Compound & Space group & Case & Functional & Absolute Seebeck coefficient S(T = 300 K) at doping level N = 1e+18 cm⁻³ [μV K⁻¹] & Absolute Seebeck coefficient S(T = 300 K) at doping level N = 1e+19 cm⁻³ [μV K⁻¹] & Absolute Seebeck coefficient S(T = 300 K) at doping level N = 1e+20 cm⁻³ [μV K⁻¹] & Absolute Seebeck coefficient S(T = 300 K) at doping level N = 1e+21 cm⁻³ [μV K⁻¹] \\
\hline
SrMg$_2$CrN$_4$ & #31 & hole transport & r2SCAN with spin–orbit coupling & 611 & 414 & 228 & 115 \\